Computed values

At the PBE level, InAlO3 (space group P63/mmc) shows a volume of the unit cell (Z = 2) of 112.5 Å³.
According to PET-OMat-S (machine-learned potential), clinopyroxene CaMgSi2O6 has a volume of the conventional unit cell of 457.0 Å³ and a number of atoms in the cell of 40.
At the r2SCAN+rVV10 level, Y6ZnTe3S2 (space group C2/m, No. 12) shows a volume of the unit cell (24 atoms) of 614.9 Å³ and a volume per atom of 25.62 Å³.
At the r2SCAN+D3(BJ)-ATM level, In2Si2O7 (space group Fd-3m) shows a unit-cell volume of 834.8 Å³ and a number of atoms in the cell of 88.